| Crystal | Space group | Functional | Remark | Net magnetic moment [μB/atom] | expt. |
|---|---|---|---|---|---|
| Ba9Sr40Zn26 | P2/m | DFT (PBEsol) | - | 0.00 | - |
| cubic HfRhPb | #216 | DFT (r2SCAN) | - | 0.00 | - |
| orthorhombic SrCuSF | #67 | DFT (r2SCAN) | - | 0.00 | - |
| pyrochlore Tl<sub>2</sub>Mn<sub>2</sub>O<sub>7</sub> | - | hybrid DFT (HSE06) | - | 0.55 | saturation moment per atom 0.498 μB (pyrochlore) |
| C15 TiCo<sub>2</sub> | #227 | DFT (PBE) | - | 0.34 | - |
| HfNi2Si3 | I4/mmm | DFT (r2SCAN) | - | 0.00 | - |
| tetragonal SrMgSi | #129 | DFT (PBE) | - | 0.00 | - |
| CaZrNi2Sb2 | P-4m2 | DFT (PBE) | - | 0.00 | - |
| orthorhombic RbMn<sub>2</sub>AsPo | #63 | DFT (r2SCAN) | - | 0.00 | - |
| PdI2Br | C2 | r²SCAN+rVV10 | - | 0.00 | - |
| tetragonal VWO<sub>4</sub> | #109 | r²SCAN+U | - | 0.50 | - |
| monoclinic PbCuF<sub>4</sub> | #15 | r²SCAN+rVV10 | - | 0.00 | - |
| Y2PtTe3 | P3m1 | DFT (PBE) | - | 0.00 | - |
| orthorhombic CdMn<sub>2</sub>O<sub>3</sub> | #44 | r²SCAN+U | - | 0.00 | - |
| hexagonal Ni<sub>2</sub>ZrGe | #194 | DFT (r2SCAN) | the magnetic order is undecided | 0.07 | - |
| trigonal TlCrS<sub>2</sub> | #164 | r²SCAN+rVV10 | - | 0.00 | TlCrS2 (phase not stated): saturation moment per atom 0.497 μB (powder, 3 K) |
| rhombohedral CoCuSi<sub>4</sub> | #166 | DFT (PBEsol) | - | 0.00 | - |
| YPaO4 | I41/amd | DFT (r2SCAN) | - | 0.00 | - |
| tetragonal Sr<sub>2</sub>RhTaO<sub>6</sub> | #87 | r²SCAN+rVV10 | - | 0.00 | - |
| trigonal BiSnBr<sub>2</sub> | #164 | vdW-DF-cx | - | 0.00 | - |
| rhombohedral NaDyTi<sub>2</sub>O<sub>6</sub> | #146 | DFT (PBEsol) | 4f moments left out | 0.00 | - |
| triclinic MoS<sub>2</sub>Cl<sub>3</sub> | #2 | r²SCAN+U+rVV10 | - | 0.00 | - |
| CsLuO2 | P4/nmm | DFT (PBE) | - | 0.00 | - |
| Li2PbBi | Fm-3m | DFT (r2SCAN) | - | 0.00 | - |